Compound, Space group, Theory, Density of states at the Fermi level [per eV per atom]
La2NiRh4Sb3, P-4m2, DFT-r2SCAN, 0.66
La₂RhCu₃As₄, P4̄m2, DFT-r2SCAN, 0.50
SnBi₂As₃, I4/mmm, r2SCAN+rVV10, 0.39
CaInSb, I4/mmm, r2SCAN+rVV10, 0.63
Pd4AuSb, C2/m, DFT-r2SCAN, 0.41
MgHfZn₆, Amm2, DFT-r2SCAN, 0.31
Ca₄PtGa, C2/c, DFT-r2SCAN, 0.62
CrSiSe₂F, P4/mmm, DFT-r2SCAN, 0.47